Simulation summary

r²SCAN+DMFT at 600 K with no U on the anions, paramagnetic gives MgMo2O4 (Fd-3m) (double counting: following, bands: r2scan, kelvin: 600, wavelength: 633) (remark: as a metal, which may be false) an energy of the lowest-lying plasmon mode within DMFT (polarisation-averaged or polarised along the best-conducting direction) of 2.09 eV.